Calculated properties

1. Cu3TiTe4 [P-43m, No. 215], wavelength: 633, thickness: 10: GGA-PBEsol average 400–700 nm optical absorption per particle volume for a small spherical nanoparticle in water 13.2 μm² per μm³, average 700–1350 nm optical absorption per particle volume for a small spherical nanoparticle in water 3.07 μm² per μm³, average interband ε2 from 800 to 2500 nm 3.6